DFT results

| Formula | Symmetry | System | Theory | Work function [eV] |
|---|---|---|---|---|
| Mo2O3 | R-3c, rhombohedral | (10-17) surface | r²SCAN | 4.8 |
| Al2Nb3 | P4/mbm, tetragonal | (110) surface | r²SCAN | 3.6 |
| Sn4Pd2La3 | C2/m, monoclinic | (010) surface, thickness t = 7.0 Å | HSE | 3.7 |
| Th5GeAs4 | Immm, orthorhombic | (105) surface | r²SCAN | 3.0 |
| PdNdSb | P6_3/mmc, hexagonal | (0001) surface | r²SCAN | 2.0 |
| Co17Y2 | R-3m, rhombohedral | (10-11) surface, Co termination above YCo2 | r²SCAN | 3.9 |
| Bi2AuY | - | slab model of the (101) surface, t_film ≈ 8 Å, surface ∥ parent {112}_tet, Sn replacing the outermost Bi | HSE | 4.4 |
| AuCuSc2 | Fm-3m, cubic | (111) surface, half a layer of Cu termination above Sc | r²SCAN | 3.1 |